Computed values

Compound, Symmetry, System, Functional, Result
BaCaMgSbP, Cmc21, K on Ba's site, DFT-HSE06, transition level above valence band (0/-1) 0.04 eV; transition level below conduction band (0/-1) 1.26 eV
Pb6B10O21, #2, Pb self-interstitial (Pb_i), r²SCAN with HSE06 band edges, transition level above valence band (-1/-2) 3.46 eV; transition level below conduction band (-1/-2) 0.90 eV